{"formula": "Ga2Te5", "sg": "I4/m", "xc": "r2SCAN", "conduction band edge slope dE_c/dT at 300 K with fixed lattice parameters [meV/K]": -0.27, "zero-point shift ΔE_CBM excluding lattice expansion [meV]": -26, "conduction band edge shift at 300 K (fixed lattice) [meV]": -90}
{"formula": "antifluorite Mg2Ge", "xc": "r2SCAN", "temperature derivative of the valence band maximum energy at 300 K without thermal expansion [meV/K]": 0.04, "ZPR_v at fixed lattice constants [meV]": 12, "electron–phonon renormalisation of the valence band maximum at 300 K with fixed lattice parameters [meV]": 20}